compound  symmetry  theory  unit cell volume (hexagonal axes) [Å³]  number of atoms in the cell  volume per atom [Å³]
rhombohedral Al<sub>2</sub>PSb  No. 160  SevenNet-l3i5+D3(BJ) (machine-learned potential)  291.9  12  24.33